Calculated properties

Task: estimate the r2SCAN+rVV10 result for the C40 TaGe2(10-10)/AlB2-type YSi2(10-10) interface.
Answer: work of separation 2.39 J/m², shortest distance across 2.54 Å and contact potential -0.56 eV

Q: What does r2SCAN+rVV10 give for monolayer PtTe2 on Sb(0001)?
A: The unrelaxed work of separation is 0.310 J/m², the spacing is 3.18 Å, the work function of the contact is 4.36 eV and the change of vacuum level on adding the sheet is -0.0496 eV.

Q: What does rMGGAC give for MgAg2Zn (space group P4/mmm)?
A: The density of states within about 0.2 eV of the Fermi level is 0.256 states/eV per atom.

Q: What does DFT (r2SCAN) give for KLiZnS2 (space group I-4m2)?
A: The shear modulus is 18.8 GPa, the Young's modulus is 47.5 GPa, the Poisson ratio is 0.27, the density is 2.84 g/cm³, the hydrostatic bulk modulus is 33.4 GPa and the universal anisotropy index is 1.7.

Task: estimate the DFT (r2SCAN) result for the Ir2Mg2Ge(101) surface (space group Immm) (half a layer of Ge termination above Mg).
Answer: outer atoms move out from slab middle (Ge) -0.08 Å

Task: estimate the DFT (r2SCAN) result for Co3ScB (space group Pm-3m).
Answer: net moment 0.07 μB per atom

Q: What does DFT (r2SCAN) give for Li2BeBr4 (space group I-42m) (remark: doubtful)?
A: The hole mass (harmonic mean over directions) is 2.481 m_e.

Task: estimate the DFT (r2SCAN) result for Mn2Y2Ge2C (space group C2/m).
Answer: mean Bader basin volume (Y) 15.2 Å³, mean Bader basin volume (Mn) 13.3 Å³, mean Bader basin volume (Ge) 24.1 Å³ and mean Bader basin volume (C) 15.5 Å³